DFT results

amorphous In69Ga21Al10 oxide by r2SCAN+rVV10 (remark: a learned potential made the glass) → harmonic heat capacity (500 K) 0.465 J/(g K), harmonic heat capacity (600 K) 0.479 J/(g K)
rhombohedral Sr3V2O8 [#166], H dopant on an O site (H_O) (2-fold site), 1 in every 16 substituted by PBEsol+DMFT → largest lasting moment of a d shell in the paramagnet 0.967 μB, largest instantaneous moment of a d shell 1.639 μB
KAgO [I4/mmm], self-trapped hole by r2SCAN (remark: no self-trapped carrier was found) → trapping energy 0.00 eV
tetragonal Tl2HgSnS4 [#121] by r2SCAN+rVV10 → bulk modulus 34 GPa
triclinic LaBN2 [#2] by r2SCAN → bulk modulus 128 GPa
rhombohedral Rb4PaU3S8 [#166] by r2SCAN+rVV10 → formation energy -1.74 eV/atom
zircon-type ScVO4, O interstitial (O_i) by r2SCAN with HSE06 band edges → emission width at 300 K (hole capture at charge -2) 0.67 eV
Sc4In2O9 [P-3c1], N on O's site, site 6f at 0.31 0 0.25, in the growth that favours it most by r2SCAN with HSE06 band edges (remark: further charges may be stable) → formation energy with Fermi level at valence band top (charge +3) -0.93 eV, formation energy with Fermi level at valence band top (charge +2) 0.25 eV, formation energy with Fermi level at valence band top (charge +1) 1.96 eV, formation energy with Fermi level at valence band top (charge 0) 3.28 eV, formation energy with Fermi level at valence band top (charge -1) 5.47 eV
tin diselenide/PtTeS bilayer by r2SCAN+rVV10 → binding energy 14.3 meV/Å², spacing 3.32 Å, interface dipole -0.194 eV
NiSi0.5Ge0.5(010)/Si0.5Ge0.5(001) interface with P substituted for Ge or Si, 1.62 × 10¹⁴ atoms per square centimeter by r2SCAN (remark: the reference site may not be converged; an idealized interface; this method failed its lab check) → segregation energy (from the interior of Si0.5Ge0.5) -1.07 eV, segregation energy (from the interior of NiSi0.5Ge0.5) -0.32 eV, partition energy (inside NiSi0.5Ge0.5 less inside Si0.5Ge0.5) -0.76 eV
monoclinic Zn2SnSiN4(010) surface [#7] by r2SCAN → surface ionization energy 5.10 eV
tetragonal Ga2GeTe [#115] by r2SCAN+rVV10 → volume 26.1 Å³/atom